Calculated properties

When OsZrP in Pnma is calculated with DFT-r2SCAN, the net moment per formula unit is 0.00 μB.

When NiS2O7 in P-1 is calculated with DFT-HSE06 (remark: another spin order may be lower), the total magnetic moment is 2.0 μB per formula unit.

When Na2ZnSe2 in I-42d is calculated with DFT-r2SCAN, the total spin moment per formula unit is 0.00 μB.

We ran DFT-r2SCAN on Sr4O3(O2) in R-3m and found that its total magnetic moment per formula unit is 0.00 μB.

We ran WC on NiPtFe6 in P4/mmm (remark: another spin order may be lower) and found that its magnetic moment per formula unit is 16.87 μB.

We ran r2SCAN+rVV10 on Cu3NaS2 in R-3m and found that its total magnetic moment per formula unit is 0.00 μB.

When Ga2BaSe4 in P4/nbm is calculated with DFT-PBE, the net magnetic moment is 0.00 μB per formula unit.

When PuMnRbCl6 in P-31c is calculated with r2SCAN+U+rVV10, the net moment m per formula unit is 0.00 Bohr magnetons.

When Zr2AsPSe2 in P-4m2 is calculated with DFT-r2SCAN, the total magnetic moment per formula unit is 0.00 μB.

We ran revTPSS on Al4Zn2Au3Pt3 in P-3m1 and found that its net moment is 0.00 μB/formula unit.

When Tl2AgBS3 in R3 is calculated with r2SCAN+rVV10, the magnetic moment is 0.00 μB per formula unit.

We ran r2SCAN+U on AlCoO3 in R3c and found that its M_tot is 0.00 μB per formula unit.

When Cu2ZnGe2 in R-3m is calculated with DFT-r2SCAN, the total magnetic moment per formula unit is 0.00 μB.

When BaZnGe2S6 in P1 is calculated with r2SCANh, the magnetic moment is 0.00 μB/formula unit.

When TaMnN in P4/nmm is calculated with DFT-PBEsol, the magnetic moment per formula unit is 0.84 μB.

When CuCoCe2Ge4 in Amm2 is calculated with r2SCAN+rVV10, the net magnetic moment is 0.00 μB/formula unit.

We ran r2SCAN+rVV10 on ZrGeTe4 in Cmc21 and found that its magnetic moment is 0.00 μB/formula unit.

When Rh5Mn in Cmmm is calculated with DFT-PBEsol, the total spin moment per formula unit is 1.83 μB.

We ran PBE+U on cubic MnKF3 and found that its magnetic moment is 0.00 μB/formula unit.

When YCaSi2 in Pmmn is calculated with DFT-r2SCAN, the total spin moment is 0.00 μB/formula unit.

We ran DFT-PBEsol on NiCu in R-3m and found that its magnetic moment is 0.39 μB per formula unit.

When Na2Ge2O5 in Pbca is calculated with DFT-r2SCAN, the net magnetic moment is 0.00 μB per formula unit.

When Li2Ca5 in R-3m is calculated with r2SCAN+rVV10, the net magnetic moment is 0.00 μB/formula unit.

When MnNa5S4 in Pmmn is calculated with DFT-r2SCAN, the magnetic moment per formula unit is 4.0 μB.

We ran DFT-r2SCAN on MgLi2S2 in Pmn21 and found that its total spin moment is 0.00 μB/formula unit.

When Pd5Mn in P4/mmm is calculated with DFT-PBEsol (remark: not the ground state), the total magnetic moment is 3.94 μB/formula unit.

We ran HSE06+D3 on HgAg2SiSe3S in Cm and found that its magnetic moment is 0.00 μB/formula unit.

When ScIBr in R3m is calculated with r2SCAN+rVV10 (remark: the magnetic order is undecided), the net magnetic moment is 1.00 μB/formula unit.

We ran r2SCAN+rVV10 on MnCo2Al4 in R-3m (remark: not the ground state) and found that its total magnetic moment is 3.41 μB/formula unit.

We ran LDA (VWN) on L10 PdCo and found that its magnetic moment is 2.21 μB/formula unit.

When FeCuSb2Te2 in Pmc21 is calculated with DFT (LDA) (remark: not the ground state), the magnetic moment is 2.32 μB per formula unit.

We ran DFT-PBEsol on Pt2ZnGa2Si in P-4m2 and found that its magnetic moment is 0.00 μB per formula unit.